Simulation summary

Calculations on InTeCl (P21/c) with r²SCAN+rVV10 yield an elastic constant (C11) of 27.6 GPa, an elastic constant (C12) of 15.3 GPa, an elastic constant (C13) of 5.5 GPa, an elastic constant (C22) of 37.5 GPa, an elastic constant (C23) of 12.0 GPa and an elastic constant (C33) of 38.9 GPa.
Calculations on intermetallic MgAg4Au4 (I4/mmm) with r2SCAN yield an elastic constant (C11) of 168 GPa, an elastic constant (C12) of 80.2 GPa, an elastic constant (C13) of 105 GPa, an elastic constant (C33) of 139 GPa, an elastic constant (C44) of 38.0 GPa and an elastic constant (C66) of 16.5 GPa.
With r²SCAN+rVV10, we obtain for C20H24N2O10 (P-1) an elastic constant (C44) of 9.9 GPa, an elastic constant (C55) of 13.1 GPa, an elastic constant (C66) of 23.2 GPa, an elastic constant (C14) of -4.3 GPa, an elastic constant (C15) of -6.5 GPa and an elastic constant (C16) of 25.2 GPa.
Calculations on Sc2SbS (Pnma) with r2SCAN yield an elastic constant (C11) of 144 GPa, an elastic constant (C12) of 52.6 GPa, an elastic constant (C13) of 58.8 GPa, an elastic constant (C22) of 126 GPa, an elastic constant (C23) of 53.8 GPa and an elastic constant (C33) of 145 GPa.
With r2SCAN, we obtain for intermetallic Ti3Pd2Al2 (R-3m) an elastic constant (C11) of 248 GPa, an elastic constant (C12) of 99.4 GPa, an elastic constant (C13) of 72.5 GPa, an elastic constant (C33) of 207 GPa, an elastic constant (C44) of 32.6 GPa and an elastic constant (C14) of 39.0 GPa.
Calculations on diindium pentatelluride(II) (C2/c) with r²SCAN+rVV10 yield an elastic constant (C46) of 0.2 GPa.
With r2SCAN, we obtain for Ta5Sn (Cmmm) an elastic constant (C44) of 115 GPa, an elastic constant (C55) of 106 GPa and an elastic constant (C66) of 37.2 GPa.
With r2SCAN, we obtain for La2CuGe2 (lanthanum copper germanide) (C2/m) an elastic constant (C44) of 56.1 GPa, an elastic constant (C55) of 43.0 GPa, an elastic constant (C66) of 43.3 GPa, an elastic constant (C15) of -13.4 GPa, an elastic constant (C25) of 2.4 GPa and an elastic constant (C35) of -16.4 GPa.
With r2SCAN, we obtain for Mg4Sc3S8 (magnesium scandium sulfide) (C2/m) an elastic constant (C11) of 173 GPa, an elastic constant (C12) of 38.3 GPa, an elastic constant (C13) of 38.0 GPa, an elastic constant (C22) of 171 GPa, an elastic constant (C23) of 38.0 GPa and an elastic constant (C33) of 162 GPa.
With r2SCAN, we obtain for intermetallic HfNbIr2 (P4/mmm) an elastic constant (C11) of 398 GPa, an elastic constant (C12) of 120 GPa, an elastic constant (C13) of 198 GPa, an elastic constant (C33) of 405 GPa, an elastic constant (C44) of 88.0 GPa and an elastic constant (C66) of 51.5 GPa.
With r2SCAN, we obtain for intermetallic Tb6Ni2Ga (Immm) an elastic constant (C44) of 26.5 GPa, an elastic constant (C55) of 20.8 GPa and an elastic constant (C66) of 22.0 GPa.
With r2SCAN, we obtain for Nb4Zn (Fmmm) an elastic constant (C44) of 51.6 GPa, an elastic constant (C55) of 60.1 GPa and an elastic constant (C66) of 44.9 GPa.
Calculations on Ta4Nb2Mo (P-1) with r2SCAN yield an elastic constant (C24) of -0.4 GPa, an elastic constant (C25) of 8.3 GPa, an elastic constant (C26) of 4.1 GPa, an elastic constant (C34) of 2.6 GPa, an elastic constant (C35) of -9.9 GPa and an elastic constant (C36) of -6.2 GPa.
Calculations on Sr2Au3InAl4 (P-4m2) with r2SCAN yield an elastic constant (C11) of 125 GPa, an elastic constant (C12) of 35.2 GPa, an elastic constant (C13) of 63.1 GPa, an elastic constant (C33) of 114 GPa, an elastic constant (C44) of 38.3 GPa and an elastic constant (C66) of 27.0 GPa.
Calculations on intermetallic Nb3V2Mo3 (Immm) with r2SCAN yield an elastic constant (C44) of 107 GPa, an elastic constant (C55) of 65.1 GPa and an elastic constant (C66) of 44.3 GPa.
Calculations on PdBaAsO6 (P312) with r2SCAN yield an elastic constant (C11) of 198 GPa, an elastic constant (C12) of 111 GPa, an elastic constant (C13) of 60.4 GPa, an elastic constant (C33) of 135 GPa, an elastic constant (C44) of 35.0 GPa and an elastic constant (C15) of -20.8 GPa.
With r2SCAN, we obtain for BaCu2Ge3O9·H2O (Cmcm) an elastic constant (C44) of 51.7 GPa, an elastic constant (C55) of 35.9 GPa and an elastic constant (C66) of 46.3 GPa.
With r2SCAN, we obtain for Mn2Pd3Pt4 (C2/m) an elastic constant (C44) of 105 GPa, an elastic constant (C55) of 67.4 GPa, an elastic constant (C66) of 91.1 GPa, an elastic constant (C15) of 23.8 GPa, an elastic constant (C25) of 3.7 GPa and an elastic constant (C35) of -21.8 GPa.
With r2SCAN, we obtain for Mg2InTaN4 (I-42m) an elastic constant (C11) of 199 GPa, an elastic constant (C12) of 118 GPa, an elastic constant (C13) of 113 GPa, an elastic constant (C33) of 176 GPa, an elastic constant (C44) of 88.9 GPa and an elastic constant (C66) of 86.9 GPa.
Calculations on K3Pb2NpTe6 (C2/m) with r²SCAN+rVV10 yield an elastic constant (C46) of 9.8 GPa.
Calculations on Ta2NiSe6 (tantalum nickel selenide) (C2/m) with r²SCAN+rVV10 yield an elastic constant (C11) of 39.4 GPa, an elastic constant (C12) of 12.0 GPa, an elastic constant (C13) of 17.5 GPa, an elastic constant (C22) of 159 GPa, an elastic constant (C23) of 28.8 GPa and an elastic constant (C33) of 148 GPa.
With r2SCAN, we obtain for intermetallic CaNi4In (F-43m) an elastic constant (C11) of 188 GPa, an elastic constant (C12) of 95.3 GPa and an elastic constant (C44) of 63.8 GPa.
With r2SCAN, we obtain for VWPd6 (P-6m2) an elastic constant (C11) of 342 GPa, an elastic constant (C12) of 152 GPa, an elastic constant (C13) of 134 GPa, an elastic constant (C33) of 367 GPa and an elastic constant (C44) of 58.0 GPa.
Calculations on Sr3Ca3Ru4O14 (P1) with r2SCAN yield an elastic constant (C45) of 1.7 GPa, an elastic constant (C46) of -2.3 GPa and an elastic constant (C56) of 1.2 GPa.